Simulation summary

Compound; Space group; Functional; one-dimensional r.m.s. amplitude of vibration of zirconium atoms at 0 K [Å]; one-dimensional r.m.s. amplitude of vibration of osmium atoms at 0 K [Å]
Zr11Os4; Fm-3m; r²SCAN; 0.039; 0.031